Calculated properties

C₂₀H₁₀F₂N₂O₂ (P1̄), S-for-F substitution (S_F), assuming phase equilibrium with the bulk decomposition products; r²SCAN+rVV10 with HSE06 band edges; formation energy (charge -1, Fermi level at VBM): 2.35 eV
Sr3ScP3 (P21/c), P vacancy, site 4e at 0.38 0.08 0.66, in the growth that favours it most; r²SCAN+rVV10 with HSE06 band edges; formation energy (charge +3, Fermi level at VBM): -1.65 eV; formation energy (charge +2, Fermi level at VBM): -1.56 eV; formation energy (charge +1, Fermi level at VBM): -0.44 eV; formation energy (charge 0, Fermi level at VBM): 1.80 eV
AgCuCdGeSe4 (I-4), Cd vacancy, in the growth that favours it most; r²SCAN+rVV10 with HSE06 band edges (remark: further charges may be stable); formation energy (charge 0, Fermi level at VBM): 1.85 eV; formation energy (charge -1, Fermi level at VBM): 1.90 eV; formation energy (charge -2, Fermi level at VBM): 2.10 eV
rhombohedral Ca3SiO5 (R3m), O vacancy, site 3a at 0 0 0.94, in the growth that favours it most; r²SCAN with HSE06 band edges (remark: further charges may be stable; The perfect crystal gains by a distortion that a defect or a carrier set off in another calculation, so it is probably unstable at 0 K, and these numbers are for the undistorted form); formation energy (charge +2, Fermi level at VBM): -5.55 eV; formation energy (charge +1, Fermi level at VBM): -2.34 eV; formation energy (charge 0, Fermi level at VBM): 1.98 eV
AgInMg₂Se₄ (I4̄2m), Fe-for-Mg substitution (Fe_Mg), at the chemical potential limit most favorable to the defect; r²SCAN+rVV10 with HSE06 band edges; formation energy (charge +1, Fermi level at VBM): -0.62 eV; formation energy (charge 0, Fermi level at VBM): 0.31 eV; formation energy (charge -1, Fermi level at VBM): 2.76 eV
GaS₃Y (Ama2), S self-interstitial (Sᵢ), at the chemical potential limit most favorable to the defect; r²SCAN+rVV10 with HSE06 band edges (remark: further charges may be stable); formation energy (charge 0, Fermi level at VBM): 0.39 eV; formation energy (charge -2, Fermi level at VBM): 4.42 eV
Ba3ZnNb2O9 (P-3m1), Co on Zn's site, in the growth that favours it most; r²SCAN with HSE06 band edges (remark: further charges may be stable); formation energy (charge +3, Fermi level at VBM): -4.58 eV; formation energy (charge +2, Fermi level at VBM): -3.41 eV; formation energy (charge +1, Fermi level at VBM): -2.06 eV; formation energy (charge -1, Fermi level at VBM): 3.46 eV
AgAuSe₃Te (P2₁/m), P-for-Se substitution (P_Se), 2e position (0.4, 0.25, 0.35), grown under conditions most conducive to this defect; r²SCAN+rVV10 with HSE06 band edges; formation energy (charge 0, Fermi level at VBM): 1.29 eV; formation energy (charge -1, Fermi level at VBM): 1.31 eV
Ba₂F₄O₃W (Cc), O on the F site (O_F), under growth conditions most conducive to the defect, on the 4a site at (0.19, 0.08, 0.89); r²SCAN with HSE06 band edges; formation energy (charge 0, Fermi level at VBM): 1.99 eV; formation energy (charge -1, Fermi level at VBM): 4.07 eV
wurtzite GaN (P63mc), interstitial Fe, in the growth that favours it most; r²SCAN with HSE06 band edges; formation energy (charge +2, Fermi level at VBM): 1.74 eV; formation energy (charge +1, Fermi level at VBM): 3.49 eV; formation energy (charge 0, Fermi level at VBM): 6.44 eV
BaGaHSn (P3m1), Cr-for-Ga substitution (Cr_Ga), assuming phase equilibrium with the bulk decomposition products; r²SCAN with HSE06 band edges; formation energy (charge 0, Fermi level at VBM): 1.47 eV; formation energy (charge -1, Fermi level at VBM): 1.51 eV; formation energy (charge -2, Fermi level at VBM): 2.27 eV
dilead trioxide (P2₁/c), interstitial H atom (Hᵢ), assuming phase equilibrium with the bulk decomposition products; r²SCAN with HSE06 band edges (remark: further charges may be stable); formation energy (charge +1, Fermi level at VBM): -0.55 eV; formation energy (charge -1, Fermi level at VBM): 2.66 eV
CdCu₂GeSe₃Te (Cm), Ge vacancy (V_Ge), at the chemical potential limit most favorable to the defect; r²SCAN+rVV10 with HSE06 band edges; formation energy (charge +2, Fermi level at VBM): 2.12 eV; formation energy (charge -1, Fermi level at VBM): 2.85 eV; formation energy (charge -2, Fermi level at VBM): 3.45 eV; formation energy (charge -3, Fermi level at VBM): 4.69 eV
bixbyite diindium trioxide (Ia3̄), Be-for-In substitution (Be_In), position 24d, fractional coordinates 0.28, 0, 0.25, growth limit with the lowest E_form for this defect; r²SCAN with HSE06 band edges; formation energy (charge +3, Fermi level at VBM): 0.78 eV; formation energy (charge +2, Fermi level at VBM): 1.23 eV; formation energy (charge +1, Fermi level at VBM): 2.10 eV; formation energy (charge 0, Fermi level at VBM): 3.45 eV; formation energy (charge -1, Fermi level at VBM): 4.82 eV
rhombohedral dysprosium oxide fluoride, F self-interstitial (Fᵢ), at the chemical potential limit most favorable to the defect; r²SCAN with HSE06 band edges; formation energy (charge -1, Fermi level at VBM): 3.69 eV
magnesium selenate (Pnma), Al-for-Mg substitution (Al_Mg), assuming phase equilibrium with the bulk decomposition products; r²SCAN with HSE06 band edges; formation energy (charge +1, Fermi level at VBM): -1.66 eV; formation energy (charge -1, Fermi level at VBM): 6.18 eV; formation energy (charge -2, Fermi level at VBM): 10.97 eV; formation energy (charge -3, Fermi level at VBM): 16.08 eV
cesium fluoborate (Pnma), F vacancy (V_F), Wyckoff position 4c at (0.4, 0.25, 0.84), growth conditions giving the defect its lowest formation energy; r²SCAN with HSE06 band edges; formation energy (charge +1, Fermi level at VBM): -4.97 eV; formation energy (charge 0, Fermi level at VBM): 2.00 eV; formation energy (charge -1, Fermi level at VBM): 10.92 eV
thulium oxide iodide (P4/nmm), F-for-O substitution (F_O), at the chemical potential limit most favorable to the defect; r²SCAN+rVV10 with HSE06 band edges (remark: further charges may be stable); formation energy (charge +1, Fermi level at VBM): -2.94 eV; formation energy (charge -1, Fermi level at VBM): 5.65 eV
cubic O₈Ti₃Zn₂, O self-interstitial (Oᵢ), at the chemical potential limit most favorable to the defect; r²SCAN with HSE06 band edges; formation energy (charge +2, Fermi level at VBM): 0.38 eV; formation energy (charge +1, Fermi level at VBM): 1.31 eV; formation energy (charge 0, Fermi level at VBM): 2.58 eV; formation energy (charge -1, Fermi level at VBM): 5.76 eV
CdZn4Se5 (I-4m2), Se on Zn's site, site 4e at 0 0 0.2, in the growth that favours it most; r²SCAN with HSE06 band edges (remark: further charges may be stable); formation energy (charge +2, Fermi level at VBM): 0.88 eV; formation energy (charge +1, Fermi level at VBM): 1.09 eV; formation energy (charge 0, Fermi level at VBM): 1.70 eV; formation energy (charge -1, Fermi level at VBM): 3.51 eV; formation energy (charge -2, Fermi level at VBM): 5.33 eV
Al₂InP₃ (Cc), Si-for-Al substitution (Si_Al), under growth conditions most conducive to the defect, on the 4a site at (0.0, 0.42, 1); r²SCAN with HSE06 band edges; formation energy (charge +1, Fermi level at VBM): -1.15 eV; formation energy (charge 0, Fermi level at VBM): 1.13 eV
diamond-cubic germanium (Fd3̄m), interstitial O atom (Oᵢ), at the chemical potential limit most favorable to the defect; r²SCAN with HSE06 band edges (remark: further charges may be stable); formation energy (charge 0, Fermi level at VBM): 1.24 eV
barium zinc oxide (P3₁21), Li-for-Zn substitution (Li_Zn), at the chemical potential limit most favorable to the defect; r²SCAN with HSE06 band edges; formation energy (charge +1, Fermi level at VBM): 1.09 eV; formation energy (charge 0, Fermi level at VBM): 1.09 eV; formation energy (charge -1, Fermi level at VBM): 1.91 eV
rhombohedral tetraboron carbide (R3̄m), Al-for-C substitution (Al_C), under growth conditions most conducive to the defect, on the 3a site at (0, 0, 0); r²SCAN with HSE06 band edges; formation energy (charge +2, Fermi level at VBM): -0.64 eV; formation energy (charge +1, Fermi level at VBM): -1.13 eV; formation energy (charge 0, Fermi level at VBM): -0.02 eV; formation energy (charge -1, Fermi level at VBM): 2.02 eV